r2SCAN run on Zr-Mo-In compound Zr2MoIn (space group P4/mmm, no. 123) finished: reflectivity (450 nm) = 59 %, reflectivity (550 nm) = 51 %, reflectivity (633 nm) = 50 %, reflectivity (650 nm) = 50 %
r2SCAN+rVV10 run on BaCuLaSe2Te (space group Cmcm, no. 63) finished: hydrostatic pressure coefficient of the energy gap = 6.8 meV/GPa, theoretical slope of E_g versus the natural logarithm of volume = -0.25 eV, theoretical dE_g^dir/d ln V = -0.72 eV, inverse volume compressibility = 36.8 GPa
r2SCAN+U run on calcium hafnium vanadium oxide Ca2HfVO6 (space group P21/c, no. 14) finished: G = 97.3 GPa, tensile modulus = 248 GPa, negative ratio of transverse to axial strain = 0.27, theoretical density = 5.74 g cm⁻³, inverse volume compressibility = 181 GPa, A^U = 0.16
r2SCAN with HSE06 band edges run on copper scandium hafnium selenide CuScHfSe4 (space group Imma, no. 74), N incorporated on the Se sublattice (NSe), site 8h at 0 0.01 0.25 finished: E(0/−) - E_VBM = 0.01 eV, E_CBM - E(0/−) = 0.58 eV
r2SCAN run on B4C4Nb7 (space group Immm, no. 71) finished: phonon cutoff frequency = 743 cm^-1, ⟨ω_ph⟩ = 416 cm^-1, Debye temperature θ_D from the average phonon frequency = 799 K, maximum phonon gap = 137 cm^-1, zero-point vibrational energy (ZPVE) = 77.5 meV atom⁻¹, specific isochoric heat capacity c_v at T = 298 K = 0.356 J/g·K
r2SCAN+rVV10 run on Cu2GeS6Sb2 (space group P-42m, no. 111), (100)-oriented surface (remark: may be polar) finished: surface energy = 0.42 J m-2
r2SCAN+rVV10 run on hafnium tin chloride HfSnCl6 (space group P-31c, no. 163) finished: density of states effective mass for electrons = 18 m_0, conduction band effective density of states N_c at room temperature = 2e+21 per cm³, energy difference between the first and second conduction bands = 0.00 eV, hole effective mass = 3.7 m_0, DOS effective mass m*_DOS (holes) = 7.5 m_0, 300 K effective density of valence-band states N_V = 5.1e+20 per cm³
PBEsol run on CsLaO8Se2 (space group P-3m1, no. 164) finished: G_VRH = 8.33 GPa, E_VRH = 21.60 GPa, elastic stiffness constant C11 = 40.87 GPa, elastic stiffness constant C12 = 27.19 GPa, elastic stiffness constant C13 = 7.95 GPa, elastic stiffness constant C33 = 17.47 GPa
r2SCAN+SOC run on AuSbSe (space group Pc, no. 7) finished: band gap E_g including spin-orbit coupling (r2SCAN) = 0.39 eV
HSE06 run on zinc-blende cadmium(II) sulfide, +1.5% shear strain between [110] and [001] finished: theoretical band gap = 2.07 eV; vs measured: unstrained CdS (sphalerite, F-43m): band gap = 2.42 eV (298 K)
r2SCAN+U run on Ni0.917Cu0.083Nb2O6 (space group Pbcn, no. 60), randomly mixed alloy finished: alloy formation energy relative to the end members = 0.7 meV atom⁻¹, ΔH_mix/[x(1 − x)] = 0.078 eV per shared site, net spin magnetic moment per atom = 0.21 μB/atom, theoretical density = 5.61 g cm⁻³, (V − V_Vegard)/V_Vegard = 0.0 %
r2SCAN run on Ni-Rh-Al compound NiRh3Al4 (space group P4/mmm, no. 123) finished: atomic volume = 12.9 Å3/atom